DFT results

DFT-r2SCAN predicts that VMoO2 (space group R-3m) has a shear modulus of 80 GPa and an elastic modulus of 210 GPa.
r²SCAN+rVV10 with HSE06 band edges gives MgSe (100) [Fm-3m]/Bi$_{2}$Te$_{3}$ (0001) [R-3m] a valence-band offset (film minus the substrate) of -0.0835 eV and a conduction-band offset (film minus the substrate) of 2.19 eV.
DFT-r2SCAN gives Na$_{2}$HgSnSe$_{4}$ (space group I-4) a K$_{0}$ of 26 GPa.
r²SCAN+rVV10 gives Mn$_{2}$SnS$_{6}$ (space group C2/m) (at 600 K) a median v$_{g}$ of heat-carrying phonons along the κ$_{max}$ direction of 2.5 km s⁻¹ and a κ-weighted median phonon lifetime for transport along the most conductive direction of 6.2 ps.